DFT results

At the r²SCAN+rVV10 level, Ba3CeZrS6 (space group R-3c) (at 300 K) shows a median free path (heat carriers) of 34 nm, a median speed (heat carriers) of 2.4 km/s and a median lifetime (heat carriers) of 13 ps.